First-principles data

According to r2SCAN meta-GGA, In9Ru2Ba (space group P6/mmm) has a DOS at the Fermi level of 0.34 per eV per atom.
At the r2SCAN meta-GGA level, Zn6AuPtBa2 (space group Fm-3m) shows a DOS at the Fermi level of 0.54 per eV per atom.
According to r2SCAN meta-GGA, Sc4SnC2Sb (space group P-6m2) has a DOS at the Fermi level of 0.40 per eV per atom.
At the r2SCAN meta-GGA level, Ta2Ru3Rh3 (space group Pmmm) shows a DOS at the Fermi level of 0.89 per eV per atom.
At the r2SCAN meta-GGA level, Ti2PdPt2 (space group P4/mbm) shows a DOS at the Fermi level of 0.49 per eV per atom.
According to r2SCAN+rVV10, YLa2Te4 (space group Imma) has a DOS at the Fermi level of 0.34 per eV per atom.
At the r2SCAN+rVV10 level, GaCu2AgTe4 (space group I-42m) shows a DOS at the Fermi level of 0.61 per eV per atom.
At the r2SCAN meta-GGA level, Zn4Pt15Co (space group P4/mmm) shows a DOS at the Fermi level of 0.83 per eV per atom.
At the r2SCAN meta-GGA level, V5Ru4Ir (space group P4/mmm) shows a DOS at the Fermi level of 0.90 per eV per atom.
According to r2SCAN meta-GGA, PtRhSr (space group Imma) has a DOS at the Fermi level of 0.50 per eV per atom.
At the r2SCAN meta-GGA level, Ga11Ni6La5 (space group Cmmm) shows a DOS at the Fermi level of 0.35 per eV per atom.
According to r2SCAN meta-GGA, CuAu14In (space group Amm2) has a DOS at the Fermi level of 0.31 per eV per atom.
According to r2SCAN meta-GGA, L21 AlVNi2 has a DOS at the Fermi level of 0.76 per eV per atom.
According to r2SCAN meta-GGA, Pd6VSb (space group P4/mmm) has a DOS at the Fermi level of 0.57 per eV per atom.
According to r2SCAN meta-GGA, Cu3Mg2Ca2 (space group C2/m) has a DOS at the Fermi level of 0.48 per eV per atom.
At the r2SCAN meta-GGA level, Sm3Ni6Ga2 (space group Im-3m) shows a DOS at the Fermi level of 0.72 per eV per atom.
At the r2SCAN meta-GGA level, SrNiIn3 (space group I4mm) shows a DOS at the Fermi level of 0.51 per eV per atom.
At the r2SCAN meta-GGA level, Au3Ge (space group Pmm2) shows a DOS at the Fermi level of 0.35 per eV per atom.
At the r2SCAN meta-GGA level, Y4AgSeS2 (space group P2/m) shows a DOS at the Fermi level of 0.61 per eV per atom.
At the r2SCAN meta-GGA level, Ba2AuZn (space group Amm2) shows a DOS at the Fermi level of 0.82 per eV per atom.
According to r2SCAN meta-GGA, Pd5TaP (space group P4/mmm) has a DOS at the Fermi level of 0.59 per eV per atom.
According to r2SCAN meta-GGA, AlGa3Zn3 (space group R-3) has a DOS at the Fermi level of 0.33 per eV per atom.
According to r2SCAN meta-GGA, AgCuPd3 (space group P-1) has a DOS at the Fermi level of 0.87 per eV per atom.
At the r2SCAN meta-GGA level, Mg5AgGa6 (space group Immm) shows a DOS at the Fermi level of 0.32 per eV per atom.
At the r2SCAN+rVV10 level, Y6Te3SeS2 (space group C2/m) shows a DOS at the Fermi level of 0.30 per eV per atom.
At the r2SCAN meta-GGA level, Mg2Ba13 (space group P-1) shows a DOS at the Fermi level of 0.83 per eV per atom.
At the r2SCAN+rVV10 level, Bi2YBa2 (space group Ibam) shows a DOS at the Fermi level of 0.39 per eV per atom.
At the r2SCAN meta-GGA level, Al3Pd4Mn (space group R-3m) shows a DOS at the Fermi level of 0.32 per eV per atom.
At the r2SCAN meta-GGA level, Pd2Rh2Ru (space group P-3m1) shows a DOS at the Fermi level of 1.06 per eV per atom.
At the r2SCAN meta-GGA level, Ir4SrB4 (space group P42/n) shows a DOS at the Fermi level of 0.51 per eV per atom.
According to r2SCAN meta-GGA, Zn3Pt2Ge2 (space group P63/mmc) has a DOS at the Fermi level of 0.25 per eV per atom.
According to r2SCAN meta-GGA, Zn4Y3Ca (space group P4/mmm) has a DOS at the Fermi level of 0.58 per eV per atom.